rutile HfO2, substitutional nitrogen impurity at the oxygen site (NO) by HSE06 (remark: further charges may be stable) => transition level above valence band (0/-1) 1.94 eV, transition level below conduction band (0/-1) 3.70 eV
KP3Zn4 [R-3m, #166], phosphorus monovacancy (VP), site 6c at 0 0 0.27 by DD-RSH-CAM (remark: further charges may be stable) => transition level above valence band (+1/0) 1.41 eV, transition level below conduction band (+1/0) 0.00 eV
amorphous In2O3, substitutional iron impurity at the indium site (FeIn), mean over sites by r²SCAN (remark: the same calculation in HSE06 failed its lab check; a learned potential made the glass; only 2 of 6 sites gave a value) => transition level above valence band (0/-1) 2.08 eV
C [Fd-3m], N on C's site next to P on C's site by r²SCAN => transition level above valence band (+2/+1) 1.44 eV, transition level above valence band (+1/0) 2.56 eV
α-Al2O3 [R-3c, #167], substitutional gallium impurity at the aluminum site (GaAl) by HSE06 (remark: some electrons of Ga_Al(-2) may be the host's own) => transition level above valence band (0/-2) 7.50 eV, transition level below conduction band (0/-2) 0.61 eV
HfMg2O4 [C2/m, #12], substitutional chlorine impurity at the oxygen site (ClO), site 4i at 0.45 0 0.21 by r2SCAN with HSE06 band edges (remark: further charges may be stable) => transition level above valence band (+1/0) 4.68 eV, transition level below conduction band (+1/0) 0.80 eV
monoclinic O2Zr [P2_1/c, #14], substitutional nitrogen impurity at the oxygen site complexed with a substitutional silicon impurity at the zirconium site (NO–SiZr) by r²SCAN (remark: the host may rearrange around N_O–Si_Zr(+7); N_O–Si_Zr(+7) may not be converged; N_O–Si_Zr(+5) can rearrange into a lower defect; N_O–Si_Zr(+5) may not be converged) => transition level above valence band (+7/+5) -0.46 eV
B2Ba2MgO6 [R-3m, #166], antisite barium on the magnesium sublattice (BaMg) by r2SCAN with HSE06 band edges (remark: further charges may be stable) => transition level above valence band (0/-1) 5.61 eV, transition level below conduction band (0/-1) 1.00 eV, transition level above valence band (-1/-3) 5.96 eV, transition level below conduction band (-1/-3) 0.65 eV, transition level above valence band (-3/-4) 6.49 eV, transition level below conduction band (-3/-4) 0.12 eV
HgZnS2 [Cm], Li on Zn's site, site 2a at 0.75 0 0.24 by DD-RSH-CAM => transition level above valence band (+1/-1) 0.47 eV, transition level below conduction band (+1/-1) 1.44 eV
Cu3NbS2Se2 [Cmm2, #35], antisite niobium on the copper sublattice (NbCu), site 2a at 0 0 0 by HSE06 => transition level above valence band (+1/0) 1.02 eV, transition level below conduction band (+1/0) 1.29 eV, transition level above valence band (0/-1) 1.92 eV, transition level below conduction band (0/-1) 0.40 eV
trigonal LiNbO3, substitutional cobalt impurity at the lithium site (CoLi) by r2SCAN with HSE06 band edges (remark: further charges may be stable) => transition level above valence band (+1/0) 3.86 eV, transition level below conduction band (+1/0) 1.17 eV
HgCd3Te4 [P-4m2], Te on Hg's site by r2SCAN+rVV10 with HSE06 band edges (remark: further charges may be stable) => transition level above valence band (+2/+1) 0.14 eV, transition level below conduction band (+2/+1) 0.97 eV, transition level above valence band (+1/0) 0.34 eV, transition level below conduction band (+1/0) 0.77 eV, transition level above valence band (0/-2) 0.85 eV, transition level below conduction band (0/-2) 0.26 eV
GaPoBr [P21/c], interstitial Po by r2SCAN+rVV10 with HSE06 band edges (remark: further charges may be stable) => transition level above valence band (+2/0) 0.81 eV, transition level below conduction band (+2/0) 1.39 eV
GeS2 [P4_2/nmc, #137], substitutional gallium impurity at the germanium site (GaGe) by HSE06 (remark: further charges may be stable) => transition level above valence band (0/-1) 0.56 eV, transition level below conduction band (0/-1) 1.70 eV
Ga3O14SbSi2Sr3 [P321, #150], substitutional tungsten impurity at the antimony site (WSb) by r2SCAN with HSE06 band edges => transition level above valence band (0/-1) 5.04 eV
CuS3Sb [R-3, #148], copper monovacancy (VCu) by HSE06 => transition level above valence band (0/-1) 0.76 eV, transition level below conduction band (0/-1) 0.11 eV
amorphous ZnSnO3, substitutional fluorine impurity at the oxygen site (FO), mean over sites by HSE06 (remark: this method failed its lab check; a learned potential made the glass; only 1 of 6 sites gave a value) => transition level above valence band (+1/-1) 3.08 eV, transition level below conduction band (+1/-1) -0.64 eV
zircon-type HfO4Si, substitutional aluminum impurity at the silicon site complexed with a substitutional aluminum impurity at the silicon site (AlSi–AlSi) by r²SCAN (remark: the host may rearrange around Al_Si–Al_Si(+1)) => transition level above valence band (+1/0) -0.11 eV
amorphous Si2N2O, interstitial Cu, mean over sites by HSE06 (remark: this method failed its lab check in oxides; a learned potential made the glass) => transition level above valence band (+2/+1) 0.27 eV, transition level below conduction band (+2/+1) 4.41 eV, transition level above valence band (+1/0) 3.16 eV, transition level below conduction band (+1/0) 1.53 eV, transition level above valence band (0/-1) 2.78 eV, transition level below conduction band (0/-1) 1.90 eV
AsSbSnZn [Cc, #9], substitutional oxygen impurity at the arsenic site (OAs) by r2SCAN+rVV10 with HSE06 band edges => transition level above valence band (+1/0) 0.09 eV, transition level below conduction band (+1/0) 0.43 eV, transition level above valence band (0/-1) 0.09 eV, transition level below conduction band (0/-1) 0.43 eV
IrPTe [Pbca], Si on P's site by r2SCAN with HSE06 band edges => transition level above valence band (0/-1) 0.02 eV, transition level below conduction band (0/-1) 1.51 eV
Mg2N3Ta [C2/m, #12], magnesium interstitial (Mg(i)) by HSE06 (remark: further charges may be stable) => transition level above valence band (+2/+1) 2.13 eV, transition level below conduction band (+2/+1) 0.00 eV, transition level above valence band (+1/0) 2.13 eV, transition level below conduction band (+1/0) 0.00 eV
Ca3O12Te2Zn3 [Ia-3d, #230], substitutional fluorine impurity at the oxygen site (FO) by r2SCAN with HSE06 band edges (remark: further charges may be stable) => transition level above valence band (+1/-1) 3.33 eV, transition level below conduction band (+1/-1) 0.90 eV
FNa5Nd4O16Si4 [I-4, #82], antisite fluorine on the oxygen sublattice (FO), site 8g at 0.2 0.77 0.05 by r2SCAN with HSE06 band edges (remark: 4f levels left out) => transition level above valence band (+1/-1) 5.08 eV, transition level below conduction band (+1/-1) 1.24 eV
AlN [P4_2/mnm, #136], substitutional magnesium impurity at the aluminum site (MgAl) by HSE06 (remark: further charges may be stable) => transition level above valence band (0/-1) 0.72 eV, transition level below conduction band (0/-1) 4.48 eV; vs lab value: AlN (P63mc): defect level above the valence band 630 meV (for Mg, acceptor); AlN (phase not stated): defect level above the valence band 0.5 eV (for Mg, 10 K, acceptor, approximate, photoluminescence)
AgSO3F [P21], C on O's site by HSE06 => transition level above valence band (+1/0) 0.65 eV, transition level below conduction band (+1/0) 3.74 eV, transition level above valence band (0/-1) 2.62 eV, transition level below conduction band (0/-1) 1.77 eV, transition level above valence band (-1/-2) 3.84 eV, transition level below conduction band (-1/-2) 0.56 eV
LiCuCO3 [P21/c], Mg on Cu's site by DD-RSH-CAM => transition level above valence band (+1/-1) 3.52 eV, transition level below conduction band (+1/-1) 2.01 eV
molybdenite (MoS2) [P6_3/mmc, #194], substitutional carbon impurity at the sulfur site complexed with a substitutional fluorine impurity at the sulfur site (CS–FS) by r²SCAN => transition level above valence band (0/-1) 0.24 eV
Li2CN2 [I4/mmm], V on Li's site by r2SCAN with HSE06 band edges => transition level above valence band (+2/+1) 1.41 eV, transition level below conduction band (+2/+1) 3.48 eV, transition level above valence band (+1/0) 3.26 eV, transition level below conduction band (+1/0) 1.63 eV, transition level above valence band (0/-1) 3.98 eV, transition level below conduction band (0/-1) 0.91 eV
cuspidine (Ca4F2O7Si2), silicon monovacancy (VSi), site 4e at 0.23 0.19 0.63 by r2SCAN with HSE06 band edges => transition level above valence band (+3/+2) 0.24 eV, transition level below conduction band (+3/+2) 6.21 eV, transition level above valence band (+2/+1) 0.98 eV, transition level below conduction band (+2/+1) 5.47 eV, transition level above valence band (+1/0) 2.08 eV, transition level below conduction band (+1/0) 4.38 eV
ordered Ge0.5Si0.5S2 [I-4, #82], germanium monovacancy (VGe) by HSE06 => transition level above valence band (+2/0) 0.99 eV, transition level below conduction band (+2/0) 2.59 eV, transition level above valence band (0/-2) 2.63 eV, transition level below conduction band (0/-2) 0.95 eV
ordered Hf0.75Zr0.25O2 [P-1, #2], substitutional niobium impurity at the hafnium site (NbHf), site 2i at 0.22 0.21 0.98 by HSE06 (remark: further charges may be stable) => transition level above valence band (+1/0) 3.54 eV, transition level below conduction band (+1/0) 1.97 eV, transition level above valence band (0/-1) 4.28 eV, transition level below conduction band (0/-1) 1.23 eV